Calculated properties

Within DFT-LDA, NbO2 [Fm-3m] is found to have an electronic DOS in a window of about ±0.2 eV centered on the Fermi energy of 1.152 states/eV per atom, a mean Fermi speed of 1.942 10⁵ m/s and a total-energy difference E − E_I41/a of 148.0 meV atom⁻¹.
HfTa2N [P4/nmm] was studied in r2SCAN meta-GGA, where its electronic DOS in a window of about ±0.2 eV centered on the Fermi energy equals 0.613 states/eV per atom.
Ni3Cu2 [R-3m] was studied in DFT-LDA, where its electronic DOS in a window of about ±0.2 eV centered on the Fermi energy equals 1.169 states/eV per atom, its DOS spin polarization near E_F equals -64.05 % and its largest local spin magnetic moment μ_spin equals 0.587 μ_B.
Y2MoAl3 [R-3m] (on the lattice of Sc2MoAl3) was studied in HSE06 hybrid DFT, where its electronic DOS in a window of about ±0.2 eV centered on the Fermi energy equals 0.508 states/eV per atom.
Cu5Si [P-62m] was studied in r2SCAN meta-GGA, where its electronic DOS in a window of about ±0.2 eV centered on the Fermi energy equals 0.301 states/eV per atom, its Drude plasma energy ħω_p averaged over directions equals 7.256 eV, its intraband plasma frequency ω_p (E ∥ ab) equals 6.757 eV, its intraband plasma frequency ω_p (E ∥ c) equals 8.162 eV, its (ρλ)_avg over directions equals 8.344 10⁻¹⁶ Ω m² and its basal-plane ρλ equals 8.953 10⁻¹⁶ Ω m².
Within r2SCAN meta-GGA, BaIrNiCu [R3m] is found to have an electronic DOS in a window of about ±0.2 eV centered on the Fermi energy of 0.532 states/eV per atom and a mean Fermi speed of 3.059 10⁵ m/s.
ScAuF6 [R-3] was studied in DFT (PBEsol) (remark: doubtful), where its electronic DOS in a window of about ±0.2 eV centered on the Fermi energy equals 1.013 states/eV per atom.
Within DFT-LDA, CoPdSn2 [P-3m1] is found to have an electronic DOS in a window of about ±0.2 eV centered on the Fermi energy of 0.577 states/eV per atom and a mean Fermi speed of 6.171 10⁵ m/s.
ZnGa3Si4 [Imm2] (on the lattice of ZnGa3Al4) was studied in HSEsol, where its electronic DOS in a window of about ±0.2 eV centered on the Fermi energy equals 0.354 states/eV per atom.
MgYZn2Al [I-4m2] (on the lattice of MgYZn2In) was studied in DFT-LDA, where its electronic DOS in a window of about ±0.2 eV centered on the Fermi energy equals 0.497 states/eV per atom.
Within AM05, NiAuPd3Al [P-6m2] (on the lattice of NiAuPd3In) is found to have an electronic DOS in a window of about ±0.2 eV centered on the Fermi energy of 0.546 states/eV per atom.
Within DFT (PBEsol), Ru3Ir2NiAl2 [P4/mmm] is found to have an electronic DOS in a window of about ±0.2 eV centered on the Fermi energy of 0.709 states/eV per atom.
Within r2SCAN-L, ScPtPd2 [P4/mmm] is found to have an electronic DOS in a window of about ±0.2 eV centered on the Fermi energy of 0.726 states/eV per atom and a mean Fermi speed of 3.739 10⁵ m/s.
YTi2Al6 [P6/mmm] was studied in DFT (PBEsol), where its electronic DOS in a window of about ±0.2 eV centered on the Fermi energy equals 0.523 states/eV per atom, its arithmetic mean of the Voigt and Reuss shear moduli equals 66.09 GPa, its VRH-averaged elastic modulus E equals 162.2 GPa, its stiffness matrix element C11 equals 193.8 GPa, its stiffness matrix element C12 equals 65.53 GPa and its stiffness matrix element C13 equals 57.71 GPa.
Within HSE06 hybrid DFT, ScPdCdZn [F-43m] (on the lattice of ScPdAuZn) is found to have an electronic DOS in a window of about ±0.2 eV centered on the Fermi energy of 0.461 states/eV per atom and a mean Fermi speed of 6.690 10⁵ m/s.
Zr2Ir3CuSi4 [P-4m2] was studied in OFR2, where its electronic DOS in a window of about ±0.2 eV centered on the Fermi energy equals 0.430 states/eV per atom.